We ran r2SCAN shifted to the HSE06 gap on YAu3F12 (space group R-3c) and found that its long-wavelength limit of the optical refractive index n∞ is 1.66, its high-frequency dielectric constant ε∞ is 2.75, its refractive index at 589 nm is 1.68, its Δn(λ → ∞) is 0.146, its birefringence at 589 nm is 0.159 and its νd is 39.
We ran r2SCAN+rVV10 on K₃Ta₂S₁₁ (space group C2/c) and found that its mean Bader charge on potassium atoms is 0.85 e, its mean Bader charge on tantalum atoms is 2.08 e and its mean Bader charge on sulfur atoms is -0.61 e.
We ran HSE06 on Ga on the N site in Mg₂GaPN₄ (space group Pmn2₁) (4b (0.22, 0.81, 0.09)) (remark: further charges may be stable) and found that its (4+/3+) thermodynamic transition level above the valence band edge is 0.35 eV, its (4+/3+) thermodynamic transition level below the conduction band edge is 3.70 eV, its (3+/2+) thermodynamic transition level above the valence band edge is 0.86 eV, its (3+/2+) thermodynamic transition level below the conduction band edge is 3.19 eV, its (2+/+) thermodynamic transition level above the valence band edge is 1.47 eV and its (2+/+) thermodynamic transition level below the conduction band edge is 2.58 eV.
When BiCoSeO₆ (space group P3̄1c) is calculated with r2SCAN+U, the mh (∥ ab) is 1.7 m_0 and the hole effective mass along [001] is 0.97 m_0.
When PtNi₇Ge₄ (space group P3̄m1) is calculated with r2SCAN+rVV10, the D(E) averaged from about 0.4 eV below to about 0.4 eV above EF is 0.510 states/eV per atom.
When Imma Zn2SnO4(001) [spinel (100)] on P212121 KAs(010) is calculated with r2SCAN+rVV10, the shortest interatomic distance across the interface is 2.49 Å.
We ran r2SCAN+rVV10 with HSE06 band edges on SiC₂N₄(110) deposited on SrH₂(001) and found that its valence band offset of SiC₂N₄ with respect to SrH₂ is -1.79 eV and its conduction band offset of SiC₂N₄ with respect to SrH₂ is -0.44 eV.
When Nb₂Ru (space group P3̄m1) is calculated with optB88-vdW, the min. optical phonon freq. at Γ (imag. as negative) is 151.7 cm⁻¹.
We ran r²SCAN on MnFeIr4Ga2 (space group P4/mmm) and found that its volume per atom is 13.8 A^3/atom.
We ran HSE06 on the SrAuCuSi₂(100) surface (space group I4̄m2) (6.4 Å slab) (remark: doubtful: it includes the strain energy of another functional's geometry) and found that its specific surface energy is 1.04 J/m^2.
When a N dopant on an O site in CaMg(AsO₄)F (space group C2/c) (8f site at (0.11, 0.22, 0.62)) is calculated with r2SCAN with HSE06 band edges, the emission linewidth at 300 K for electron capture by the 0 charge state is 0.78 eV.
We ran r²SCAN on Zr₄C₃P (space group P6₃/mmc) and found that its λ_dip (reflectance) is 650 nm and its dip reflectance is 40 %.
We ran r2SCAN+SOC on holes in monoclinic Ga2S3 (space group Cc) and found that its Seebeck coefficient at 300 K and a carrier concentration of 1e+18 cm⁻³ is 617 μV K⁻¹, its Seebeck coefficient at 300 K and a carrier concentration of 1e+19 cm⁻³ is 419 μV K⁻¹, its Seebeck coefficient at 300 K and a carrier concentration of 1e+20 cm⁻³ is 227 μV K⁻¹ and its Seebeck coefficient at 300 K and a carrier concentration of 1e+21 cm⁻³ is 77 μV K⁻¹.
We ran r²SCAN on Ca₃C₃Cl₂ (space group Cmcm) and found that its E_hull is 0.0 meV per atom, its cohesive energy Ec is 5.21 eV per atom and its crystallographic density Dx is 2.55 g/cm3.
We ran r2SCAN+rVV10 on Sr4Te3 (space group R-3m) and found that its elastic modulus c11 is 47.9 GPa, its elastic modulus c12 is 17.9 GPa, its elastic modulus c13 is 17.5 GPa, its elastic modulus c33 is 51.7 GPa, its elastic modulus c44 is 15.4 GPa and its elastic modulus c14 is -1.7 GPa.
We ran r2SCAN+U on Tl₃UI₂F₆ (space group C2/m) and found that its volume per atom is 31.1 A^3/atom.